formula, symmetry, system, experimental value, theory, remark, result
Ni2CuB, C2/m, -, -, r²SCAN, -, bulk modulus 209 GPa
Y3ScAg4, P4/mmm, -, -, r²SCAN, -, plasma frequency 4.68 eV; rms Fermi velocity 5.66 ×10⁵ m/s; resistivity times mean free path 13.1 ×10⁻¹⁶ Ω m²; lowest plasma frequency 4.19 eV; highest plasma frequency 4.90 eV; resistivity times mean free path along best axis 11.8 ×10⁻¹⁶ Ω m²
YAuSnTe3, Cmcm, -, -, r2SCAN+rVV10, -, states at the Fermi level 0.022 per eV per atom
Nb2Co2AlSb, I-42d, -, -, r²SCAN, -, elastic constant (C11) 325 GPa; elastic constant (C12) 98.8 GPa; elastic constant (C13) 97.1 GPa; elastic constant (C33) 318 GPa; elastic constant (C44) 84.9 GPa; elastic constant (C66) 86.2 GPa
La3NS3, Pnma, -, -, r2SCAN + SOC, -, valence spin splitting 0.00 meV; valence spin splitting coefficient α 0.00 eV Å; conduction spin splitting 0.00 meV; conduction spin splitting coefficient α 0.00 eV Å
Ca2Au7Zn12, P-3, -, -, r²SCAN, -, states at the Fermi level 0.31 per eV per atom
InBrCl4, C2/c, -, -, r2SCAN+rVV10, -, volume 32.1 Å³ per atom
Sc5SnS4, I4/m, -, -, r²SCAN, -, mean interband ε2 from 800 to 2500 nm 11
C7H6CuIN4, C2, -, -, r2SCAN+rVV10, -, "electrons per atom (filled shells, Cu 3d) 9.8; band centre from the valence band top (filled shells, Cu 3d) -0.89 eV; electrons per atom (filled shells, C 2p) 2.3; band centre from the valence band top (filled shells, C 2p) -6.45 eV; electrons per atom (filled shells, N 2p) 2.9; band centre from the valence band top (filled shells, N 2p) -5.83 eV"
MgCuAs, P4/nmm, -, -, r²SCAN, -, hole mass (in the ab plane) 0.18 m_e; hole mass (along c) 0.40 m_e
Pr2Pd2In (201), P4/mbm, "top layer Pd, then Pr", -, r²SCAN, -, surface energy 0.97 J/m²
AlN, F-43m, -, "AlN (P63mc): shear modulus = 131 GPa, Young's modulus = 310 GPa (ceramic, 99.8% pure); AlN (hexagonal, P63mc): density = 3.2 g/cm³; AlN (wurtzite, P63mc): Poisson's ratio = 0.239, bulk modulus = 208 GPa", r²SCAN, -, shear modulus 132 GPa; Young's modulus 328 GPa; Poisson ratio 0.24; density 3.26 g/cm³; hydrostatic bulk modulus 210 GPa; universal anisotropy index 1.3
Al on O-terminated diamond(111), -, -, -, r2SCAN with HSE06 band edges, this method failed its lab check, electron barrier 2.33 eV; hole barrier 2.96 eV
SnAs, I4mm, -, -, r2SCAN+rVV10, -, reflectance (450 nm) 68 %; reflectance (550 nm) 64 %; reflectance (633 nm) 57 %; reflectance (650 nm) 57 %
ScCoIrIn, F-43m, -, -, r²SCAN, -, volume 16.1 Å³ per atom
ordered Sn0.25Ge0.75, Cm, -, -, r²SCAN, -, calculated band gap 0.00 eV